First-principles data

## antifluorite dipotassium hexachlororhenate
DFT (PBE) results
unit cell volume: 1021 Å³
number of formula units Z: 4
volume per atom: 28.35 Å³